DFT results

[PBEsol] rhombohedral Al₃Sc₂BN₆ in #146, (0001) plane strained biaxially by +3%: strain normal to the (0001) plane = -3.723 %
[r2SCAN] U4Tc7Si6 in Im-3m: shear modulus = 102 GPa, Young's modulus = 258 GPa